{"compound": "Cs2In6Ge3Te14", "space_group": "P-3m1", "method": "r²SCAN", "heat of formation [eV/atom]": -0.53}
{"compound": "Rb2NiF6", "space_group": "Fm-3m", "system": "at 300 K", "method": "r2SCAN+U", "frequency at 50% cumulative lattice thermal conductivity [1/cm]": 46, "frequency at 90% cumulative lattice thermal conductivity [1/cm]": 82}
{"compound": "trirutile-type lithium hexafluorogermanate", "system": "As replacing Ge", "method": "HSE", "ε(1+/1−) − E_v [eV]": 5.41, "E_c − ε(1+/1−) [eV]": 3.40}
{"compound": "monoclinic barium bismuth oxide", "space_group": "C2/m", "system": "valence-band holes", "method": "HSE06 + spin-orbit coupling", "Seebeck coefficient (1e+18 cm⁻³ doping, 600 K) [μV K⁻¹]": 532, "Seebeck coefficient (1e+19 cm⁻³ doping, 600 K) [μV K⁻¹]": 489, "Seebeck coefficient (1e+20 cm⁻³ doping, 600 K) [μV K⁻¹]": 293, "Seebeck coefficient (1e+21 cm⁻³ doping, 600 K) [μV K⁻¹]": 102}